Computed values

Ti2CaBaO6 (No. 99) / PBEsol+U / unit cell volume: 121.7 Å³ / number of atoms in the cell: 10 / volume per atom: 12.17 Å³
CdCsCl2Br (No. 123) / GGA-PBEsol / unit cell volume: 148.7 Å³ / number of formula units Z: 1
Zn3PbS2Se2 (No. 35) / OFR2 / unit cell volume (16 atoms): 371.1 Å³
Al3InSb2As2 (No. 38) / GGA-PBEsol / unit cell volume: 434.2 Å³ / number of atoms in the cell: 16 / volume per atom: 27.14 Å³